Computed values

formula  space group  method  result
Zn$_{3}$BeO$_{4}$  #121  r²SCAN  unit-cell volume 165.0 Å³; number of formula units Z 2
MgLaIrGe$_{2}$  #119  HSE03  unit-cell volume 195.7 Å³; number of atoms in the cell 10
GaSbO$_{4}$  #65  r2SCAN+rVV10  unit-cell volume 128.3 Å³; number of atoms in the cell 12
Ba$_{2}$LaBiO$_{6}$  #225  PBEsol  unit-cell volume (Z = 4) 680.7 Å³; volume per atom 17.02 Å³